First-principles data

When ordered Zn0.2Cd0.8S0.6Te0.4 [No. 1] is calculated with Stillinger-Weber (force field), the unit cell volume (10 atoms) is 270.5 Å³.
When RuPtInSb [No. 8] is calculated with SevenNet-l3i5 (machine-learned potential), the unit cell volume is 314.3 Å³ and the number of formula units Z is 4.